Ca$_2$Pt$_4$AuGa$_3$ intermetallic in P-4m2; r²SCAN; distance to the convex hull: 63 meV atom⁻¹; energy of cohesion: 4.74 eV/atom; total density of states (TDOS) at E$_F$: 0.36 per eV per atom; unenhanced Sommerfeld coefficient γ: 8.5 mJ/(mol K²); calculated density: 11.12 g/cm^3; formation enthalpy with spin-orbit coupling: -0.828 eV/atom
FeCoRuSi in F-43m; r²SCAN; distance to the convex hull: 29 meV atom⁻¹; energy of cohesion: 5.50 eV/atom; total density of states (TDOS) at E$_F$: 0.22 per eV per atom; unenhanced Sommerfeld coefficient γ: 2.04 mJ/(mol K²); calculated density: 8.50 g/cm^3
Ti$_2$VCo$_3$ intermetallic in P4/mmm; r²SCAN; distance to the convex hull: 4 meV atom⁻¹; energy of cohesion: 5.02 eV/atom; total density of states (TDOS) at E$_F$: 0.44 per eV per atom; unenhanced Sommerfeld coefficient γ: 6.24 mJ/(mol K²); calculated density: 6.94 g/cm^3
cubic MgO$_2$; LDA; lowest optical-branch frequency at the BZ center (negative for an imaginary mode): 219.3 1/cm; directionally averaged linear coefficient of thermal expansion (CTE) at room temperature: 7.720 ×10⁻⁶ K⁻¹; thermodynamic Grüneisen parameter γ$_{th}$ at room temperature: 1.106; isobaric heat capacity at room temperature: 53.19 J/(mol K); entropy (298.15 K): 40.71 J/(mol K)
LaCr2Si2C in P4/mmm, +1% uniaxial strain along [001]; PBEsol+DMFT; linear specific heat coefficient γ: 20.580 mJ/(mol K²)
BaPdIn$_3$ intermetallic in I4mm; r²SCAN; distance to the convex hull: 8 meV atom⁻¹; energy of cohesion: 3.29 eV/atom; total density of states (TDOS) at E$_F$: 0.49 per eV per atom; unenhanced Sommerfeld coefficient γ: 5.75 mJ/(mol K²); calculated density: 7.19 g/cm^3
half-Heusler HfPdSn; r²SCAN; vibrational entropy at 50 K: 11.1 J/(mol K); vibrational entropy at 100 K: 38.7 J/(mol K); vibrational entropy at 200 K: 81.6 J/(mol K); vibrational entropy at 298 K: 109.5 J/(mol K); vibrational entropy at 600 K: 160.8 J/(mol K); vibrational entropy at 1000 K: 198.9 J/(mol K)
titanium vanadium oxide (Ti$_2$VO$_5$) in Cmcm; r²SCAN+U; distance to the convex hull: 32 meV atom⁻¹; total density of states (TDOS) at E$_F$: 0.21 per eV per atom; unenhanced Sommerfeld coefficient γ: 3.92 mJ/(mol K²); calculated density: 4.06 g/cm^3